Computed values

PET-OMat-S (machine-learned potential) gives CaCP2 [R-3m] (remark: without LO-TO splitting) a highest phonon wavenumber at q = 0 (without LO–TO splitting) of 1256 cm⁻¹.